DFT results

compound  symmetry  case  method  remark  result  experimental value
melt-quenched amorphous Co$_{67}$B$_{16}$Si$_{12}$Fe$_{5}$  -  -  DFT (r2SCAN)  a learned potential made the glass  vibrational entropy at 300 K 2.98 k_B per atom; zero-point energy 49.1 meV/atom  -
La$_{2}$Al$_{7}$  P-3m1  -  DFT (r2SCAN)  -  energy above hull 33 meV/atom; cohesive energy 4.06 eV/atom; states at Fermi level 0.34 per eV per atom; unenhanced Sommerfeld coefficient 7.29 mJ/(mol K²); density 4.06 g/cm³  -
Rb$_{4}$Y$_{3}$HfS$_{8}$  R-3m  -  r2SCAN+rVV10  -  energy above hull 35 meV/atom; cohesive energy 5.01 eV/atom; states at Fermi level 0.30 per eV per atom; unenhanced Sommerfeld coefficient 11.4 mJ/(mol K²); density 4.19 g/cm³; formation energy with spin-orbit coupling -2.035 eV/atom  -
Zr$_{2}$AsS$_{2}$  R-3m  -  r2SCAN+rVV10  -  energy above hull 78 meV/atom; cohesive energy 5.81 eV/atom; states at Fermi level 0.42 per eV per atom; unenhanced Sommerfeld coefficient 4.95 mJ/(mol K²); density 4.89 g/cm³  -
CoCu4In3  P3m1  -  PBEsol+DMFT  -  electronic heat capacity coefficient γ 22.272 mJ/(mol K²)  -
Ca$_{3}$Ga$_{2}$Si$_{2}$  Immm  -  DFT (r2SCAN)  -  energy above hull 0.0 meV/atom; cohesive energy 3.64 eV/atom; states at Fermi level 0.24 per eV per atom; unenhanced Sommerfeld coefficient 3.92 mJ/(mol K²); density 3.18 g/cm³  -
Ni$_{3}$Ga$_{4}$ with 12 of 24 Ni atoms replaced by Cu and 16 of 32 Ga atoms by Al  -  -  DFT (r2SCAN)  -  volume change on forming from the elements -8.41 %; heat of formation -0.340 eV/atom; energy above competing phases 0.033 eV/atom  -
Y$_{2}$CoS  P2$_{1}$/m  -  PBEsol+DMFT  -  electronic heat capacity coefficient γ 9.292 mJ/(mol K²)  -
AgCd$_{2}$GaO$_{4}$  I-42m  -  DFT (r2SCAN)  -  energy above hull 80 meV/atom; cohesive energy 3.66 eV/atom; states at Fermi level 0.011 per eV per atom; unenhanced Sommerfeld coefficient 0.24 mJ/(mol K²); density 6.53 g/cm³  -
CaRu$_{3}$B$_{2}$  P6/mmm  on the lattice of CaCo3B2  PBEsol+DMFT  -  electronic heat capacity coefficient γ 11.676 mJ/(mol K²)  -
Y$_{2}$RuPtC  P4/mmm  -  DFT (r2SCAN)  -  energy above hull 95 meV/atom; cohesive energy 6.26 eV/atom; states at Fermi level 0.43 per eV per atom; unenhanced Sommerfeld coefficient 5.10 mJ/(mol K²); density 8.72 g/cm³; formation energy with spin-orbit coupling -0.673 eV/atom  -
Ca$_{6}$MnO$_{8}$  Fm-3m  -  r2SCAN+U  -  vibrational entropy (50 K) 8 J/(mol K); vibrational entropy (100 K) 46 J/(mol K); vibrational entropy (200 K) 165 J/(mol K); vibrational entropy (298 K) 274 J/(mol K); vibrational entropy (600 K) 507 J/(mol K); vibrational entropy (1000 K) 692 J/(mol K)  -
La$_{2}$Ir$_{3}$ZnP$_{4}$  P-4m2  -  DFT (r2SCAN)  -  energy above hull 67 meV/atom; cohesive energy 5.47 eV/atom; states at Fermi level 0.33 per eV per atom; unenhanced Sommerfeld coefficient 7.8 mJ/(mol K²); density 10 g/cm³; formation energy with spin-orbit coupling -1.039 eV/atom  -
LaNi$_{2}$B  P6$_{2}$22  -  DFT (r2SCAN)  -  energy above hull 72 meV/atom; cohesive energy 5.22 eV/atom; states at Fermi level 0.50 per eV per atom; unenhanced Sommerfeld coefficient 4.76 mJ/(mol K²); density 7.70 g/cm³  -
TiRh$_{3}$In$_{2}$  P4/mmm  -  PBEsol+DMFT  -  electronic heat capacity coefficient γ 6.918 mJ/(mol K²)  -
Sr$_{2}$Sc$_{2}$Sn$_{2}$O  I4/mmm  -  DFT (r2SCAN)  -  energy above hull 0.0 meV/atom; cohesive energy 4.54 eV/atom; states at Fermi level 0.05 per eV per atom; unenhanced Sommerfeld coefficient 0.84 mJ/(mol K²); density 4.87 g/cm³; formation energy with spin-orbit coupling -1.536 eV/atom  -
CuSO4·H2O  P-1  -  DFT (r2SCAN)  -  isochoric heat capacity (50 K) 22.5 J/(mol K); isochoric heat capacity (100 K) 54.9 J/(mol K); isochoric heat capacity (200 K) 99.9 J/(mol K); isochoric heat capacity (298 K) 128.7 J/(mol K); isochoric heat capacity (600 K) 174.6 J/(mol K); isochoric heat capacity (1000 K) 196.2 J/(mol K)  heat capacity = 134 J/(mol K) for CuSO4(H2O)
Lu$_{2}$Cu$_{2}$O$_{5}$  Pna2$_{1}$  -  r2SCAN, quasi-harmonic to first order, at constant pressure, with the electrons' part, if any  -  heat capacity at constant pressure at 300 K by r2SCAN 182.7 J/(mol K)  -
La$_{2}$Mn$_{3}$Cu$_{9}$As$_{7}$  P-6  -  DFT (r2SCAN)  -  energy above hull 24 meV/atom; cohesive energy 3.95 eV/atom; states at Fermi level 0.07 per eV per atom; unenhanced Sommerfeld coefficient 3.4 mJ/(mol K²); density 7.47 g/cm³  -
Ba$_{3}$Sc$_{2}$MoO$_{9}$  P-3m1  -  PET-MAD, by thermodynamic integration  -  melting point by a universal potential 1863 K; heat of fusion by a universal potential 320 kJ/mol; change of volume on melting by a universal potential 34.7 %  -
La$_{4}$TiSn$_{8}$  Pmm2  -  DFT (r2SCAN)  -  energy above hull 77 meV/atom; cohesive energy 4.22 eV/atom; states at Fermi level 0.51 per eV per atom; unenhanced Sommerfeld coefficient 15.5 mJ/(mol K²); density 6.80 g/cm³; formation energy with spin-orbit coupling -0.648 eV/atom  -
Li2MnSiO4  Pmn21  -  r2SCAN+U  -  isochoric heat capacity (50 K) 12.8 J/(mol K); isochoric heat capacity (100 K) 42.4 J/(mol K); isochoric heat capacity (200 K) 100.8 J/(mol K); isochoric heat capacity (298 K) 136.0 J/(mol K); isochoric heat capacity (600 K) 178.4 J/(mol K); isochoric heat capacity (1000 K) 191.2 J/(mol K)  -
wurtzite-stannite Ag$_{2}$HgSnSe$_{4}$  -  -  r2SCAN+rVV10  -  vibrational entropy (50 K) 96.0 J/(mol K); vibrational entropy (100 K) 184.0 J/(mol K); vibrational entropy (200 K) 303.2 J/(mol K); vibrational entropy (298 K) 378.4 J/(mol K); vibrational entropy (600 K) 516.0 J/(mol K); vibrational entropy (1000 K) 616.8 J/(mol K)  -
tricopper silicide (Cu3Si)  C2/m  -  DFT (r2SCAN)  -  energy above hull 75 meV/atom; cohesive energy 4.09 eV/atom; states at Fermi level 0.24 per eV per atom; unenhanced Sommerfeld coefficient 2.28 mJ/(mol K²); density 7.79 g/cm³  -